Simulation summary

Crystal	Symmetry	Functional	Cell volume (10 atoms) [Å³]
La2YPt4Ga3	P-4m2	r²SCAN	209.2